Simulation summary

r2SCAN gives pyrochlore Eu2Sn2O7 a volume of the unit cell (Z = 8) of 1160 Å³. PBEsol gives HgPtF6 (space group R-3) a cell volume (hexagonal axes) of 340.4 Å³ and a number of formula units Z of 3.